CdCu₂SiTe₂S₂ (space group C2)
functional: r2SCAN shifted to the HSE06 gap
calculated excess of the optical onset over the energy gap: 0.13 eV
optical absorption edge at 10 μm⁻¹ (direct transitions only): 2.67 eV
direct optical absorption coefficient α at λ = 589 nm: 3.5 per μm
η_max of an ideal 0.5 μm thick solar cell (direct transitions only): 25.7 %

CoCu₂SiS₄ (space group Pmn2₁)
functional: r2SCAN shifted to the HSE06 gap
calculated excess of the optical onset over the energy gap: 0.10 eV
optical absorption edge at 10 μm⁻¹ (direct transitions only): 2.58 eV
direct optical absorption coefficient α at λ = 589 nm: 0.00 per μm
η_max of an ideal 0.5 μm thick solar cell (direct transitions only): 14.8 %

CuRuF6 (space group P-1)
functional: r2SCAN shifted to the HSE06 gap
calculated excess of the optical onset over the energy gap: 0.03 eV
optical absorption edge at 10 μm⁻¹ (direct transitions only): 2.60 eV
direct optical absorption coefficient α at λ = 589 nm: 0.00 per μm
η_max of an ideal 0.5 μm thick solar cell (direct transitions only): 11.4 %

Na3AsS4 (space group P-421c)
functional: r2SCAN shifted to the HSE06 gap
calculated excess of the optical onset over the energy gap: 0.91 eV
optical absorption edge at 10 μm⁻¹ (direct transitions only): 4.09 eV
direct optical absorption coefficient α at λ = 589 nm: 0.00 per μm
η_max of an ideal 0.5 μm thick solar cell (direct transitions only): 1.2 %

LaCsPo₂ (space group R-3m)
functional: r2SCAN shifted to the HSE06 gap with spin–orbit coupling
calculated excess of the optical onset over the energy gap: 0.66 eV
optical absorption edge at 10 μm⁻¹ (direct transitions only): 2.13 eV
direct optical absorption coefficient α at λ = 589 nm: 9.2 per μm
η_max of an ideal 0.5 μm thick solar cell (direct transitions only): 14.3 %

KMnTeO6 (space group P312)
functional: r2SCAN shifted to the HSE06 gap
calculated excess of the optical onset over the energy gap: 0.01 eV
optical absorption edge at 10 μm⁻¹ (direct transitions only): 1.23 eV
direct optical absorption coefficient α at λ = 589 nm: 11 per μm
η_max of an ideal 0.5 μm thick solar cell (direct transitions only): 32.4 %

CrCsP₂Se₇ (space group C2)
functional: r2SCAN+rVV10 shifted to the HSE06 gap
calculated excess of the optical onset over the energy gap: 0.07 eV
optical absorption edge at 10 μm⁻¹ (direct transitions only): 2.69 eV
direct optical absorption coefficient α at λ = 589 nm: 0.00 per μm
η_max of an ideal 0.5 μm thick solar cell (direct transitions only): 12.7 %

PuAg₂Rb₂S₄ (space group C2/m)
functional: r2SCAN+rVV10 shifted to the HSE06 gap
calculated excess of the optical onset over the energy gap: 0.28 eV
optical absorption edge at 10 μm⁻¹ (direct transitions only): 1.62 eV
direct optical absorption coefficient α at λ = 589 nm: 12 per μm
η_max of an ideal 0.5 μm thick solar cell (direct transitions only): 24.9 %